compound	space group	case	method	E_rel (reference: I-4 ordering, 100% unlike pairs) [meV/atom]
KGaGeO4	I-4	I-4 order with 33% unlike pairs	r2SCAN	69.06